DFT results

Compound	Symmetry	Theory	Result
Ge4Te3S	P2/c	r²SCANh	unit-cell volume (16 atoms) 425.0 Å³
Pb3SeTe2	C2/c	r2SCAN meta-GGA	unit-cell volume 793.7 Å³; number of atoms in the cell 24
cubic GaMo6Ge	Pm-3	TM	unit-cell volume (8 atoms) 120.1 Å³
trigonal Al3CuAg	P3m1	PET-OMat-S (machine-learned potential)	unit-cell volume (Z = 1) 82.81 Å³
MgCoAs2O7	P21/c	r²SCAN+U	unit-cell volume (Z = 4) 534.6 Å³
monoclinic PtNi	P2/m	r2SCAN meta-GGA	unit-cell volume 158.5 Å³; number of formula units Z 6
orthorhombic InPt2Sc	Cmcm	r2SCAN meta-GGA	unit-cell volume 279.5 Å³; number of atoms in the cell 16
rhombohedral InY3N4	R-3m	r2SCAN meta-GGA	unit-cell volume (hexagonal axes, Z = 3) 339.2 Å³
monoclinic MoHfI7	C2/m	r²SCAN+rVV10	unit-cell volume 1378 Å³; number of formula units Z 4; volume per atom 38.27 Å³
monoclinic RhVTi	P2/c	r2SCAN meta-GGA	unit-cell volume (Z = 8) 344.6 Å³; volume per atom 14.36 Å³
Li2Ga2TiGeO8	P212121	r2SCAN meta-GGA	unit-cell volume 553.3 Å³; number of atoms in the cell 56
triclinic CrP4O11	P-1	r²SCAN+U	unit-cell volume 839.7 Å³; number of atoms in the cell 64
monoclinic Na3YB2O6	P21/c	r2SCAN meta-GGA	unit-cell volume (48 atoms) 580.3 Å³
monoclinic Cd4SSe2Te	Pm	DFT-LDA	unit-cell volume 225.0 Å³; number of formula units Z 1
monoclinic InMg4SbTe4	Cm	HSE06 hybrid DFT	unit-cell volume (Z = 2) 684.6 Å³; volume per atom 34.23 Å³
Mg6Ga3Si2Ge	C2	r²SCAN+SOC	unit-cell volume (Z = 2) 464.0 Å³